DFT results

Crystal	Symmetry	Theory	Exfoliation energy E_exf with the layer frozen at its bulk geometry [meV/Å^2]	Repeat distance per layer in the bulk [Å]	Shortest interatomic distance between layers [Å]
orthorhombic RbMgPO4·6H2O	Pmn21	r2SCAN+rVV10	220.0	6.11	1.59
Ag2ReCl6	R-3	r2SCAN+rVV10	29.2	5.54	3.19